Simulation summary

rutile SnO2
functional: HSE06
cell volume (Z = 2): 72.12 Å³
volume per atom: 12.02 Å³

TiBaAs2O8 (C2/m, monoclinic)
functional: PBEsol
cell volume: 355.9 Å³
number of atoms in the cell: 24

Mo3W2Nb4 (P-3m1, trigonal)
functional: PBEsol
cell volume: 146.6 Å³
number of formula units Z: 1

Mo3Hf3C2N4 (P3m1, trigonal)
functional: r2SCAN
cell volume: 134.5 Å³
number of formula units Z: 1